Simulation summary

Task: estimate the DFT-r2SCAN result for orthorhombic Au1 Cu1 Gd2 Ge2 (space group Pmc21, no. 26).
Answer: volume of the unit cell 245.4 Å³ and number of formula units Z 2

Q: What does DFT-r2SCAN give for tetragonal Au5 Cd4 (space group I4/mmm, no. 139)?
A: The volume of the conventional unit cell is 338.2 Å³ and the number of atoms in the cell is 18.